- KTlMgBr4 in P21/m: r2SCAN+rVV10 K-site Vzz -0.82 ×10²¹ V/m², ηQ(K) 0.95, magnitude of the K quadrupole coupling constant 1.19 MHz, highest ν_NQR(K) 0.680 MHz, Tl-site Vzz -3.77 ×10²¹ V/m², ηQ(Tl) 0.78
- Li8Sb2Se in Immm: DFT (r2SCAN) Sb-site Vzz -4.91 ×10²¹ V/m², ηQ(Sb) 0.21, magnitude of the Sb quadrupole coupling constant 64.4 MHz, highest ν_NQR(Sb) 19.2 MHz, Se-site Vzz 5.58 ×10²¹ V/m², ηQ(Se) 0.60
- Cu2HgGeTe3S in Cm: r2SCAN+rVV10 magnitude of the Ge quadrupole coupling constant 6.01 MHz, highest ν_NQR(Ge) 1.00 MHz, S-site Vzz 10.7 ×10²¹ V/m², ηQ(S) 0.23, magnitude of the S quadrupole coupling constant 17.9 MHz, highest ν_NQR(S) 9.01 MHz
- LaB2N3 in P21: DFT (r2SCAN) magnetic moment per atom 0.00 Bohr magnetons per atom
- Cd2HgZnTe4 in P-4m2: GAM lowest zone-centre optic mode frequency (negative when imaginary) 16.83 1/cm
- ZnGa2Se4 in P-42m, Zn on Ga's site: r2SCAN with HSE06 band edges (remark: further charges may be stable) emission FWHM at 300 K for electron capture in charge state 0 0.34 eV
- WMoSe2S2 in P-6m2, sulfur vacancy (V_S): r2SCAN+rVV10 with HSE06 band edges (remark: further charges may be stable) unpaired electron count at charge 0 0.00, unpaired electron count at charge -1 1
- CaBi2O4 in C2/c: DFT (r2SCAN) 46 component of the elastic stiffness tensor in Voigt notation 5.4 GPa
- Hf3TaNi2 in Fmm2: DFT (r2SCAN) Ni–Ni nearest-neighbor distance 2.55 Å, nearest-neighbour bond length d(Hf–Ni) 2.67 Å, nearest-neighbour bond length d(Ta–Ni) 2.70 Å
- Heusler ScPd2In in Fm-3m: DFT (r2SCAN) (remark: without LO-TO splitting) top zone-centre optical mode 211 1/cm
- Zr3AuZn3 in Imm2: DFT (r2SCAN) ħω_p 3.00 eV, Fermi-surface rms average of vF 3.20 ×10⁵ m/s, resistivity–mean free path product (ρλ) 18.9 ×10⁻¹⁶ Ω m², smallest intraband plasma frequency 1.62 eV, largest intraband plasma frequency 4.08 eV, best-axis ρλ 10.8 ×10⁻¹⁶ Ω m²
- Sn3STe3Se2 in P1: TASK density of states N(E) averaged over approximately EF ± 0.4 eV 0.387 states/eV per atom
- Pd4Be7Si in P-3m1: DFT-PBEsol logarithmic average phonon frequency ω_log 15.6 meV, defect-free London length λL 55 nm, coherence length ξ of the defect-free superconductor 425 nm, superconducting gap variation over the Fermi surface 64 %, twice the first moment of the Eliashberg function α²F(ω) 590 meV²
- SrAs2SeS3 in P1: DFT-PBEsol (remark: doubtful: it relaxed to a cell whose proportions differ from the given one's by over 8%) longitudinal acoustic velocity (polycrystalline average) 2.848 km/s, transverse acoustic velocity vT in polycrystalline form 1.425 km/s, ΘD (elastic) 159.8 K
- CaRh2O6 in P-31m: r2SCAN + spin-orbit coupling Rh orbital moment for magnetization along [120] 0.048 μ_B
- La2Ta2O5Se2 in I4/mmm: DFT (r2SCAN) magnetic moment per atom 0.11 Bohr magnetons per atom
- GaAl5SbAs5 in P3m1, -4.5% biaxial strain in the (0001) plane, other dimensions held: hybrid DFT (HSE06) lowest zone-centre optic mode frequency (negative when imaginary) 36.79 1/cm
- Ba2MgAs2 in Cmc21: r2SCAN+rVV10 valence-band separation Ev1 − Ev2 0.12 eV
- Lu3AlO6 in R-3, at 600 K: DFT (r2SCAN) percentage ratio of third-order to harmonic forces under classical thermal sampling 19, % of heat-carrying phonon scattering from 4ph processes 4, percent of lattice heat conduction due to interband phonon tunneling 12
- Sr3Bi2Se6 in R-3m: hybrid DFT (HSE06) calculated electronic band gap of a single layer 1.85 eV
- Sc2Mg2Hf3 in Cmmm: DFT (r2SCAN) average Bader volume of Sc 16.2 Å^3, average Bader volume of Mg 27.8 Å^3, average Bader volume of Hf 25.7 Å^3
- In2CuMnS4 in Fmm2: DFT-PBEsol density of states N(E) averaged over approximately EF ± 0.4 eV 0.341 states/eV per atom, electron spin polarization in an energy window around EF -64.23 %, maximum spin magnetic moment on a single atom 3.771 μ_B
- NiAs-type VP in P63/mmc: DFT (r2SCAN) shear modulus 111 GPa, Young's modulus 255 GPa
- NbIr3/aluminum antimonide (110) Schottky contact: r2SCAN with HSE06 band edges (remark: this method failed its lab check) electron injection barrier 1.06 eV, hole injection barrier 0.51 eV
- YPd3Zn9 in C2/m: DFT (r2SCAN) (remark: metallic, and in good metals electrons carry most of the heat) Pugh ratio (K/G) 2.55, P-wave velocity VP 4.57 km/s, vt 2.32 km/s, vm 2.60 km/s, Debye temp. 310 K, amorphous limit of the lattice thermal conductivity 0.82 W/mK
- Sr3GeP4 in Pnma: r2SCAN+rVV10 electron effective mass mn* (density of states) 1.8 m_e, effective density of states at the conduction band edge at 300 K 6.1e+19 cm⁻³, E_CB2 − E_CB1 0.00 eV, hole eff. mass 0.39 m_e, density of states effective mass of holes 0.98 m_e, 300 K effective density of valence-band states NV 2.4e+19 cm⁻³
- Sc6Se5 in P-3m1: DFT (r2SCAN) calculated density 4.76 g/cm^3, cohesive energy per atom 5.00 eV atom⁻¹, N(EF) 0.529 per eV per atom
- MoGeO2 in R-3m, (11-20) surface, 4.2 Å film: hybrid DFT (HSE06) calculated bandgap energy 0.00 eV
- Rb2YZn3F12 in R-3m: DFT (r2SCAN) reflectance (λ = 450 nm) 2 %, reflectance (λ = 550 nm) 2 %, reflectance (λ = 633 nm) 2 %, reflectance (λ = 650 nm) 2 %
- Sr6Ge5N2 in Pmmn: DFT (r2SCAN) r.m.s. amplitude of vibration of strontium parallel to the a axis at 298 K 0.093 Å, square root of the b-axis mean-square displacement of Sr at 298 K 0.096 Å, r.m.s. amplitude of thermal vibration of Sr along the c-axis at T = 298 K 0.095 Å, r.m.s. amplitude of vibration of germanium parallel to the a axis at 298 K 0.088 Å, square root of the b-axis mean-square displacement of Ge at 298 K 0.098 Å, r.m.s. amplitude of thermal vibration of Ge along the c-axis at T = 298 K 0.104 Å
- La2BiInO7 in Imma, electrons: HSE06 + spin-orbit coupling highest power factor normalised by the relaxation time at 300 K 2.6 ×10¹⁰ W/(m K² s), highest power factor normalised by the relaxation time at 600 K 7.0 ×10¹⁰ W/(m K² s), highest power factor normalised by the relaxation time at 900 K 12 ×10¹⁰ W/(m K² s)
- BaTiSi2O7 in C2: r2SCAN shifted to the HSE06 gap direct absorption onset at α = 1 μm⁻¹ 4.43 eV, calculated E_onset − Eg 0.16 eV, direct absorption onset at α = 10 μm⁻¹ 4.75 eV, direct-transition absorption coefficient α(589 nm) 0.00 per μm, ideal PCE at 0.5 μm absorber thickness (direct transitions only) 0.0 %